Calculated properties

1. PdCoRu₂Si₈ (R3̄m): SevenNet-0 (machine-learned potential) unit cell volume (hexagonal axes) 529.2 Å³, number of formula units Z 3, volume per atom 14.70 Å³
2. ordered Hf₀.₇₅Ti₀.₂₅N (Cmmm): r2SCAN+rVV10 unit cell volume (16 atoms) 176.4 Å³